Calculated properties

Calculations on Co4Al (space group I4/m) with DFT-r2SCAN yield a cell volume V (10 atoms) of 113.5 Å³ and a volume per atom of 11.35 Å³.

With DFT-PBEsol, we obtain for Li3Au4Sn (space group Im-3m) a cell volume (16 atoms) of 257.6 Å³.

Calculations on hexagonal GST225 (space group P-3m1) with r2SCAN+D4 yield a unit cell volume of 276.5 Å³ and a number of formula units Z of 1.

Calculations on Li3NbO4 (trilithium niobate) (space group I4/mmm) with DFT-PBEsol yield a unit cell volume of 141.6 Å³ and a number of formula units Z of 2.

Calculations on MnGeS2 (space group Pmmm) with DFT-PBEsol yield a unit cell volume (4 atoms) of 69.18 Å³ and a volume per atom of 17.30 Å³.

With r2SCAN+rVV10, we obtain for CsFeZrSe3 (space group Cmcm) a cell volume (24 atoms) of 639.1 Å³.

With SevenNet-l3i5 (machine-learned potential), we obtain for CaTaNO2 (space group P4mm) a volume of the conventional unit cell of 67.74 Å³, a number of atoms in the cell of 5 and a volume per atom of 13.55 Å³.

With rev-vdW-DF2, we obtain for GaB5N6 (space group P-62m) a unit-cell volume of 116.1 Å³ and a number of atoms in the cell of 12.

With rev-vdW-DF2, we obtain for CaAuAs (space group Cmc2_1) a volume of the unit cell (Z = 4) of 269.4 Å³.

Calculations on InCu2 (space group P6/mmm) with DFT-PBEsol yield a unit cell volume of 43.93 Å³ and a number of formula units Z of 1.

Calculations on RbCuAlF6 (space group P4mm) with DFT-r2SCAN yield a unit cell volume of 125.3 Å³, a number of atoms in the cell of 9 and a volume per atom of 13.92 Å³.

Calculations on Ni18Ge7Si2 (space group P-6m2) with DFT-r2SCAN yield a cell volume (Z = 2) of 611.3 Å³ and a volume per atom of 11.32 Å³.

Calculations on Gd2Fe17C (space group C2/m) with PBE+U yield a unit cell volume (Z = 2) of 527.2 Å³ and a volume per atom of 13.18 Å³.

Calculations on C11b niobium disilicide with DFT-PBE yield a cell volume of 88.88 Å³ and a number of atoms in the cell of 6.

With MACE-MPA-0 (machine-learned potential), we obtain for ordered Ga0.5Al0.5As (space group Cm) a volume of the unit cell of 378.2 Å³ and a number of atoms in the cell of 16.

With PET-OMat-S (machine-learned potential), we obtain for TaRhAu (space group I4mm) a conventional cell volume (6 atoms) of 99.43 Å³.